Q: What does r2SCAN give for Ca$_2$PuHfN$_4$ [P2/m, #10]?
A: The magnetic moment is 0.50 μB per atom.

Task: estimate the r2SCAN result for LaFeAl$_{11}$ [C2/m, #12].
Answer: magnetic moment 0.00 μB per atom